Computed values

As4SeTa5 (space group P-6m2, no. 187) by r²SCAN => net magnetic moment μ 0.00 μB/atom
Ni2O5P (space group I4_1/amd, no. 141) by r²SCAN (remark: the magnetic order is undecided) => net magnetic moment μ 0.00 μB/atom
NiO6U2 (space group P321, no. 150) by r2SCAN+U => net magnetic moment μ 0.07 μB/atom
FeO2Pt (space group R-3m, no. 166) by r2SCAN+U => net magnetic moment μ 0.00 μB/atom
BiCoMn2O6 (space group P4_2/n, no. 86) by r2SCAN+U+rVV10 (remark: the magnetic order is undecided) => net magnetic moment μ 0.40 μB/atom
Sr8Co3MnGa4As4O12 (space group P-42m) by GGA-PBEsol => net magnetic moment μ 0.00 μB/atom
K2FeS2F (space group P-3m1) by r²SCAN => net magnetic moment μ 0.00 μB/atom
MgMn2O4 (space group I41/amd) by r2SCAN+U => net magnetic moment μ 0.00 μB/atom [lab value: MgMn2O4 (phase not stated): saturation moment per atom = 0.029 μB (4.2 K, approximate)]
F48S7Te (space group Im-3m, no. 229) by r2SCAN+rVV10 => net magnetic moment μ 0.00 μB/atom
Ag2AlGaTe4 (space group I-4, no. 82) by HSE06+D3 => net magnetic moment μ 0.00 μB/atom
Cu8O17Sr8 (space group C2/m, no. 12) by r²SCAN => net magnetic moment μ 0.01 μB/atom
FeNbO4 (space group Pnc2) by Hartree-Fock (remark: not the ground state) => net magnetic moment μ 0.83 μB/atom
TmZr2Pb (space group Cmcm) by r²SCAN (remark: 4f moments left out) => net magnetic moment μ 0.00 μB/atom
Mg3NbO5 (space group P321, no. 150) by r²SCAN => net magnetic moment μ 0.00 μB/atom
La4N4Zr (space group R-3m, no. 166) by optB86b-vdW => net magnetic moment μ 0.00 μB/atom
MnPtCu2 (space group I4/mmm), +4.5% uniaxial strain along [110], other dimensions held by r²SCAN => net magnetic moment μ 1.10 μB/atom
NbO2Sr (space group I4/mmm, no. 139) by r²SCAN => net magnetic moment μ 0.01 μB/atom
S5Se2TeV4 (space group P3m1, no. 156) by rev-vdW-DF2 => net magnetic moment μ 0.25 μB/atom
O4SnTa (space group P2/c, no. 13) by r2SCAN+rVV10 => net magnetic moment μ 0.00 μB/atom
MnPd6Zr (space group P4/mmm, no. 123) by HSE => net magnetic moment μ 0.59 μB/atom
CrRh3 (space group Pm-3m, no. 221), +3.6% [111] uniaxial strain, lateral dimensions fixed by MN15-L (remark: doubtful) => net magnetic moment μ 0.53 μB/atom
Ag2CuF4 (space group Cmce, no. 64), biaxial ε_∥ = -0.5%, (001) plane by RS-DDH => net magnetic moment μ 0.14 μB/atom
Mn2NiPt9 (space group P-3m1, no. 164), biaxial ε_∥ = +0.8%, (0001) plane by AM05 => net magnetic moment μ 0.79 μB/atom
AgS4Ti2 (space group C2/m, no. 12) by r²SCAN => net magnetic moment μ 0.08 μB/atom
Sr3NiN2O (space group P4/mmm) by HSE => net magnetic moment μ 0.00 μB/atom
InSnTi6 (space group Pm-3, no. 200) by r²SCAN => net magnetic moment μ 0.87 μB/atom
Ra3Lu4O9 (space group R-3) by r²SCAN => net magnetic moment μ 0.00 μB/atom
CoRuSc2 (space group Fm-3m, no. 225) by r²SCAN => net magnetic moment μ 0.00 μB/atom
Cu2F6KRb (space group I422, no. 97), at p = 4 GPa by r²SCAN (remark: doubtful) => net magnetic moment μ 0.00 μB/atom
Ba4O12Sn3Y (space group Im-3m, no. 229) by r²SCAN => net magnetic moment μ 0.05 μB/atom
AsPdTi6 (space group Pm-3, no. 200) by r²SCAN => net magnetic moment μ 0.00 μB/atom
CoNbV4 (space group F-43m, no. 216) by GAM => net magnetic moment μ 0.37 μB/atom